formula, symmetry, theory, result
MnS2, P63mc, r2SCAN+rVV10, conduction-band effective mass parallel to the ab plane 0.86 m0; electron mass parallel to the c-axis 3.1 m0
CaZrSiO₅, C2/c, r²SCAN, conduction-band effective mass at 7° from the c axis 0.71 m0; electron effective mass m* along a direction tilted 7° from the reciprocal axis a* 1.8 m0; effective electron mass in the b direction 2.1 m0